First-principles data

| Compound | Space group | Theory | Result |
|---|---|---|---|
| Ba2BiBr | R-3m | r²SCAN+rVV10 | lowest optical phonon frequency at Γ 68 cm^-1; highest phonon frequency at Γ with the non-analytical term correction 124 cm^-1 |
| YVO4 (yttrium vanadate) | I4_1/amd, #141 | r²SCAN+rVV10 | lowest optical phonon frequency at Γ 82 cm^-1; highest phonon frequency at Γ with the non-analytical term correction 974 cm^-1; mean polar phonon frequency 253 cm^-1 |
| Te3O5F2 | P2_1, #4 | r²SCAN+rVV10 | lowest optical phonon frequency at Γ 58 cm^-1; highest phonon frequency at Γ with the non-analytical term correction 827 cm^-1; minimum principal static dielectric constant ε_s,min 10.53 |
| Si3(BO3)4 | I-43d | r²SCAN+rVV10 | lowest optical phonon frequency at Γ 56 cm^-1; highest phonon frequency at Γ with the non-analytical term correction 1498 cm^-1 |